Computed values

Ba₃Ir [Cmcm, #63]
functional: optB86b-vdW
unit-cell volume (Z = 4): 640.2 Å³

Mg₂LaCu [F4̄3m, #216]
functional: GGA-PBEsol
volume of the conventional unit cell (Z = 4): 352.4 Å³